Calculated properties

formula, symmetry, method, result
In2Pd3, "R-3m, rhombohedral", vdW-DF-C09, cell volume V (hexagonal axes) 256.2 Å³; number of atoms in the cell 15
AlZn3CuTe5, "C2221, orthorhombic", r2SCAN, cell volume V (40 atoms) 1123 Å³; volume per atom 28.08 Å³